r2SCAN meta-GGA run on RuCr6 [Fmmm, #69] finished: unit cell volume = 369.9 Å³, number of formula units Z = 4
r2SCAN meta-GGA run on Ni3PdS4 [P42/m] finished: volume of the conventional unit cell = 242.1 Å³, number of atoms in the cell = 16